{"compound": "Hg2GeO4", "space_group": "Fddd, #70", "system": "for T = 300 K", "method": "r2SCAN+rVV10", "frequency below which heat is carried in 100 nm grains (50%) [cm-1]": 51, "frequency below which heat is carried in 100 nm grains (90%) [cm-1]": 152}
{"compound": "WY2O6", "space_group": "P2_12_12_1, #19", "system": "for T = 600 K", "method": "r²SCAN", "frequency below which heat is carried in 100 nm grains (50%) [cm-1]": 55, "frequency below which heat is carried in 100 nm grains (90%) [cm-1]": 157}
{"compound": "PdGeSeS2", "space_group": "C2/m, #12", "system": "for T = 600 K", "method": "r2SCAN+rVV10", "frequency below which heat is carried in 100 nm grains (50%) [cm-1]": 67, "frequency below which heat is carried in 100 nm grains (90%) [cm-1]": 134}
{"compound": "GaPSe4", "space_group": "I-4, #82", "system": "for T = 600 K", "method": "r2SCAN+rVV10", "frequency below which heat is carried in 100 nm grains (50%) [cm-1]": 41, "frequency below which heat is carried in 100 nm grains (90%) [cm-1]": 95}
{"compound": "PtPdS2", "space_group": "Pmmm, #47", "system": "for T = 300 K", "method": "r²SCAN", "frequency below which heat is carried in 100 nm grains (50%) [cm-1]": 87, "frequency below which heat is carried in 100 nm grains (90%) [cm-1]": 166}
{"compound": "defect chalcopyrite Ga2MgSe4", "system": "for T = 600 K", "method": "r2SCAN+rVV10", "frequency below which heat is carried in 100 nm grains (50%) [cm-1]": 46, "frequency below which heat is carried in 100 nm grains (90%) [cm-1]": 97}
{"compound": "InSbSe", "space_group": "Cm", "system": "at 300 K", "method": "r2SCAN+rVV10", "frequency below which heat is carried in 100 nm grains (50%) [cm-1]": 39, "frequency below which heat is carried in 100 nm grains (90%) [cm-1]": 74}
{"compound": "SrTeO3", "space_group": "P2_1/c, #14", "system": "for T = 600 K", "method": "r²SCAN", "frequency below which heat is carried in 100 nm grains (50%) [cm-1]": 42, "frequency below which heat is carried in 100 nm grains (90%) [cm-1]": 145}